r²SCAN+rVV10 gives non-crystalline Al21.9Si18O42.7N17.4 (remark: a learned potential made the glass) a phonon heat capacity Cv(100 K) in the harmonic approximation of 0.218 J g⁻¹ K⁻¹, a phonon heat capacity Cv(150 K) in the harmonic approximation of 0.381 J g⁻¹ K⁻¹, a phonon heat capacity Cv(200 K) in the harmonic approximation of 0.525 J g⁻¹ K⁻¹, a phonon heat capacity Cv(250 K) in the harmonic approximation of 0.647 J g⁻¹ K⁻¹, a phonon heat capacity Cv(300 K) in the harmonic approximation of 0.748 J g⁻¹ K⁻¹ and a phonon heat capacity Cv(400 K) in the harmonic approximation of 0.894 J g⁻¹ K⁻¹.
r²SCAN+rVV10 gives non-crystalline Ta-Ti-O (cation ratio Ta:Ti = 91:9) (remark: a learned potential made the glass) a mass density ρm of 7.27 g/cm^3.
r2SCAN predicts that trigonal Ba3GaSb2O9 (No. 164) has a 450 nm reflectance of 8 %, a 550 nm reflectance of 4 %, a 633 nm reflectance of 7 % and a 650 nm reflectance of 8 %.
r²SCAN + spin-orbit coupling gives holes in HgBeS2 (I-42d) a Seebeck coefficient at 300 K and a carrier concentration of 1e+18 cm⁻³ of 533 uV/K, a Seebeck coefficient at 300 K and a carrier concentration of 1e+19 cm⁻³ of 342 uV/K, a Seebeck coefficient at 300 K and a carrier concentration of 1e+20 cm⁻³ of 184 uV/K and a Seebeck coefficient at 300 K and a carrier concentration of 1e+21 cm⁻³ of 83 uV/K.
r2SCAN gives monoclinic calcium carbide (CaC2) (No. 12) an electron DOS mass mde of 0.57 m_e, an effective density of states at the conduction band edge at 300 K of 1.1e+19 cm⁻³, an energy separation between the two lowest conduction bands of 4.50 eV, a hole eff. mass of 2.7 m_e, a m*_DOS,h of 4.1 m_e and a valence band effective density of states Nv at 300 K of 2.1e+20 cm⁻³.
r2SCAN predicts that hexagonal HfIrIn (No. 189) has a ρλ along the worst axis of 48.9 ×10⁻¹⁶ Ω m² and a spin polarization P of the electric current of 13 %.
r²SCAN+U+rVV10 gives monoclinic Tl2FeCl2F2 (No. 12) an E above hull of 23 meV/atom, a crystallographic density Dx of 6.32 g/cm^3 and an E_form (SOC) of -1.673 eV atom⁻¹.
r²SCAN+rVV10 gives triclinic TeSe3O (No. 1) an average on-site harmonic force constant for tellurium of 236 N/m, an average on-site harmonic force constant for selenium of 109 N/m and an average on-site harmonic force constant for oxygen of 177 N/m.
r2SCAN gives rhombohedral La2Pd6Ga (No. 166) an unscreened Drude ħω_p of 3.85 eV, a lowest principal unscreened plasma frequency of 3.28 eV, an energy of the lowest plasmon mode of 9.74 eV, a solar energy absorption of an opaque layer of 47 %, a visible transmittance T_vis at a film thickness of 10 nm of 23 % and a hyperbolic window width of 0.00 eV.
r2SCAN gives a self-trapped hole in AgBi2InS5 (Cmc21) (remark: no self-trapped carrier was found) an E_trap of 0.00 eV.
r2SCAN predicts that hexagonal YFe3Si2 (No. 194) has an Y-site Vzz of -3.07 ×10²¹ V/m², an Y quadrupolar asymmetry parameter ηQ of 0.00, a Si-site Vzz of 0.60 ×10²¹ V/m² and a Si quadrupolar asymmetry parameter ηQ of 0.00.
r2SCAN gives orthorhombic Mg3Pt5 (No. 65) a formation energy of -0.77 eV atom⁻¹.
r2SCAN gives rhombohedral EuAg4Sb2 (No. 166) a single-crystal elastic constant C11 of 118 GPa, a single-crystal elastic constant C12 of 49.8 GPa, a single-crystal elastic constant C13 of 32.7 GPa, a single-crystal elastic constant C33 of 82.9 GPa, a single-crystal elastic constant C44 of 12.1 GPa and a single-crystal elastic constant C14 of 16.8 GPa.
r²SCAN+rVV10 predicts that rhombohedral CsKO (No. 160) has a Cs-site Vzz of -1.00 ×10²¹ V/m², a Cs quadrupolar asymmetry parameter ηQ of 0.00, a modulus of the cesium nuclear quadrupole coupling e²Qq/h of 0.083 MHz, a maximum cesium nuclear quadrupole resonance (NQR) frequency of 0.018 MHz, a K-site Vzz of 5.16 ×10²¹ V/m² and a K quadrupolar asymmetry parameter ηQ of 0.00.
r2SCAN gives tetragonal Mn2Fe3NiGe2 (No. 115) a total magnetic moment per atom of 0.26 Bohr magnetons per atom.
HSE06 predicts that cubic EuSc2O4 (No. 227) has a calculated bandgap of 1.66 eV.